cubic BAs in F-43m / PBE / unit-cell volume: 112.0 Å³ / number of atoms in the cell: 8
YMnIrGe2 in F222 / HSE06 / unit-cell volume: 354.8 Å³ / number of atoms in the cell: 20